{"compound": "ZrLiCsSe3", "space_group": "P21/m", "method": "r2SCAN+rVV10 shifted to the HSE06 gap", "calculated onset above band gap [eV]": 0.22, "onset of direct absorption at 10 per μm [eV]": 2.90, "direct absorption at 589 nm [per μm]": 3.7, "efficiency of an ideal solar cell 0.5 μm thick by direct absorption [%]": 20.8}
{"compound": "Ta2HfC", "space_group": "Cmmm", "system": "+1% uniaxial strain along [100]", "method": "DFT (r2SCAN)", "density of states within about 0.2 eV of the Fermi level [states/eV per atom]": 0.482, "mean Fermi velocity [10⁵ m/s]": 4.654, "energy relative to the unstrained cell [meV/atom]": 1.481, "uniaxial stress, positive in tension [GPa]": 3.061}
{"compound": "serrabrancaite (MnPO4·H2O)", "method": "r2SCAN+U", "elastic constant (C46) [GPa]": 1.5}
{"compound": "Al2Ga2As2O9", "space_group": "Pbam", "system": "arsenic antisite on the gallium site", "method": "r2SCAN with HSE06 band edges", "remark": "further charges may be stable", "unpaired electrons (charge +2)": 0.00, "unpaired electrons (charge 0)": 0.00, "unpaired electrons (charge -1)": 1, "unpaired electrons (charge -4)": 0.00}
{"compound": "Ag2S2O7", "space_group": "C2/m", "method": "DFT (r2SCAN)", "energy above hull [meV/atom]": 60, "cohesive energy [eV/atom]": 3.89, "density [g/cm³]": 4.26}
{"compound": "Al4AuLaSi2", "space_group": "R-3m", "method": "DFT (r2SCAN)", "nearest neighbours (Al–Si) [Å]": 2.56, "nearest neighbours (Au–Al) [Å]": 2.57, "nearest neighbours (La–Si) [Å]": 3.10}
{"compound": "AuPdNb2", "space_group": "Cmmm", "method": "DFT (r2SCAN)", "bulk modulus [GPa]": 201}
{"compound": "PtK2RbO2", "space_group": "Pnnm", "method": "hybrid DFT (HSE06)", "calculated band gap [eV]": 1.64}
{"compound": "Al2CoMn", "space_group": "P4/mmm", "method": "DFT (r2SCAN)", "quadrupole coupling size (Co) [MHz]": 11.7, "highest NQR line (Co) [MHz]": 2.50, "field gradient Vzz (Al) [×10²¹ V/m²]": -0.23, "field gradient's asymmetry (Al)": 0.00, "quadrupole coupling size (Al) [MHz]": 0.812, "highest NQR line (Al) [MHz]": 0.244}
{"compound": "ReMg2LiN4", "space_group": "Pmn21", "method": "DFT (r2SCAN)", "electron density of states mass [m_e]": 4.6, "effective density of conduction states at 300 K [per cm³]": 2.5e+20, "distance to the next conduction band [eV]": 0.00, "hole mass [m_e]": 3.0, "hole density of states mass [m_e]": 6.6, "effective density of valence states at 300 K [per cm³]": 4.2e+20}
{"compound": "Ag2Br3", "space_group": "C2/m", "method": "r2SCAN+rVV10", "magnetisation [T]": 0.026, "spin polarisation at Fermi level [%]": -28}
{"compound": "SrAu", "space_group": "P21/m", "method": "DFT (r2SCAN)", "wavelength (dip in reflectance) [nm]": 410, "reflectance (dip in reflectance) [%]": 32}